crystal	space group	theory	calculated minimum direct energy gap [eV]
LiTlPaS3	Cmcm	HSE06	2.33